First-principles data

Crystal & Space group & Theory & Result \\
\hline
tetragonal PrNaTe2 & #140 & r2SCAN+rVV10 & cell volume V 468.2 Å³; number of atoms in the cell 16 \\
BaIn2GeTe6 & C2/m & r2SCAN+rVV10 & cell volume V (Z = 4) 1505 Å³ \\